Task: estimate the PBEsol+DMFT result for the (001) surface of Ta4Pd (space group Fmmm) (11.1 Å film).
Answer: coefficient of the T-linear term in the electronic heat capacity 11.280 mJ/(mol K²)

Task: estimate the PBEsol+DMFT result for the (101) surface plane of tetragonal V8W (space group I4/mmm) (5.7 Å film).
Answer: coefficient of the T-linear term in the electronic heat capacity 45.927 mJ/(mol K²)

Task: estimate the PBEsol+DMFT result for tetragonal TaPd (space group P4/mmm).
Answer: coefficient of the T-linear term in the electronic heat capacity 3.720 mJ/(mol K²)

Q: What does PBEsol+DMFT give for orthorhombic MgLaMn2Al (space group F222)?
A: The coefficient of the T-linear term in the electronic heat capacity is 43.795 mJ/(mol K²).

Q: What does PBEsol+DMFT give for TbNi2P2 (space group I4/mmm)?
A: The coefficient of the T-linear term in the electronic heat capacity is 3.770 mJ/(mol K²).

Task: estimate the PBEsol+DMFT result for YRu2BP (space group Cmcm).
Answer: coefficient of the T-linear term in the electronic heat capacity 5.365 mJ/(mol K²)

Task: estimate the PBEsol+DMFT result for tetragonal ZrRuCu2 (space group P4/mmm).
Answer: coefficient of the T-linear term in the electronic heat capacity 1.560 mJ/(mol K²)

Q: What does PBEsol+DMFT give for CsCl-type RuSi (space group Pm-3m)?
A: The coefficient of the T-linear term in the electronic heat capacity is 0.516 mJ/(mol K²).